Task: estimate the r2SCAN result for cubic Mg6Ir7Al16 (Fm-3m).
Answer: principal EFG component V_zz at the Mg site 1.70 ×10²¹ V/m², asymmetry parameter of the electric field gradient at Mg 0.00, absolute value of the nuclear quadrupole coupling constant of magnesium 8.17 MHz and Mg NQR frequency ν_NQR (highest line) 2.45 MHz

Task: estimate the r2SCAN result for the (001) surface of Pd5B2 (C2/c) (ending in B (out of PdB) over Pd (out of PdB) and Pd).
Answer: mean in-plane tensile surface stress 2.4 N/m

Q: What does r2SCAN give for monoclinic CuAlTeSe (Cc)?
A: The specific heat (300 K) is 0.316 kJ/(kg K).

Task: estimate the HSE06 result for hexagonal LuSeH (P-6m2).
Answer: calculated band-gap energy 2.20 eV

Q: What does r2SCAN+U give for Sr3LaCo2O8 (Cm)?
A: The formation energy relative to the convex hull is 0.0 meV/atom and the density ρ is 5.92 g cm⁻³.

Q: What does r2SCAN+rVV10 give for trigonal SrLa2As3 (P-3m1)?
A: The bulk modulus K is 58 GPa.

Task: estimate the r2SCAN result for CsB3O5 (P212121) (at 300 K).
Answer: median group speed of heat-conducting phonon modes 1.9 km/s

Q: What does r2SCAN+rVV10 give for CuMnAs(001)/Mg(10-10), lattice match 4?
A: The work of interfacial separation is 2.54 J m-2, the closest atomic contact across the interface is 2.55 Å and the work function of CuMnAs minus that of Mg is 1.30 eV.